With r2SCAN-L, we obtain for CsCl-type TaRu a conventional cell volume (2 atoms) of 31.85 Å³.

With PBEsol, we obtain for monoclinic Ag3AlIn2Te6 (C2, no. 5) a conventional cell volume of 765.9 Å³ and a number of atoms in the cell of 24.

With LDA, we obtain for trigonal Ca3Tl2Cd (P-3m1, no. 164) a conventional cell volume (6 atoms) of 156.3 Å³.

With TM, we obtain for monoclinic PBiO5 (C2/c, no. 15) a conventional cell volume (Z = 4) of 382.5 Å³.